First-principles data

According to r2SCAN meta-GGA, ordered GaP0.2As0.6Sb0.2 (Imm2, #44) has a cell volume of 467.2 Å³ and a number of atoms in the cell of 20.
At the PET-OMat-S (machine-learned potential) level, Zr8Fe3Ni (P422) shows a volume of the unit cell (Z = 1) of 224.1 Å³.
According to r2SCAN meta-GGA, HfTiWGa4 (I-4m2, #119) has a volume of the unit cell of 223.6 Å³ and a number of atoms in the cell of 14.
At the DFT (PBEsol) level, Al2Si2O7 (P21/c) shows a cell volume V (22 atoms) of 230.4 Å³.
At the DFT (PBEsol) level, Na2LiPb (F-43m) (remark: doubtful) shows a volume of the conventional unit cell of 397.4 Å³, a number of atoms in the cell of 16 and a volume per atom of 24.84 Å³.
At the r2SCAN meta-GGA level, MgAgCu2 (I4/mmm, #139) shows a unit cell volume of 115.7 Å³ and a number of formula units Z of 2.
According to MACE-MPA-0 (machine-learned potential), TiTaSi4 (Amm2, #38) has a unit cell volume of 173.6 Å³ and a number of formula units Z of 2.
According to SevenNet-0 (machine-learned potential), TaNbC2 (P-6, #174) has a cell volume V of 147.0 Å³ and a number of formula units Z of 3.
According to DFT (PBE), ordered Mg0.5Zn0.5O (P3m1, #156) has a cell volume (4 atoms) of 49.36 Å³ and a volume per atom of 12.34 Å³.
At the r2SCAN+D4 level, Li2AgBiS4 (I-42m, #121) shows a unit cell volume of 363.0 Å³, a number of formula units Z of 2 and a volume per atom of 22.69 Å³.
According to DFT (PBE), Ca4In2Mn2O11 (P4/mmm, #123) (remark: not the ground state) has a unit cell volume (19 atoms) of 239.9 Å³.
According to HSE06 hybrid DFT, CsRbCa2Bi2 (P4mm, #99) has a unit cell volume of 268.3 Å³, a number of formula units Z of 1 and a volume per atom of 44.71 Å³.
At the DFT (PBEsol) level, CdI2-type VCl2 shows a volume of the conventional unit cell (Z = 1) of 64.41 Å³.
According to r2SCAN meta-GGA, Ti2Co3Ir3 (R-3m) has a unit cell volume (hexagonal axes) of 310.3 Å³ and a number of atoms in the cell of 24.
At the DFT (PBEsol) level, ordered LaPdAl0.5In0.5Ga2 (Pmm2, #25) shows a cell volume V (10 atoms) of 203.1 Å³.
According to RPBE, C15 CaAl2 has a unit cell volume (Z = 8) of 530.2 Å³.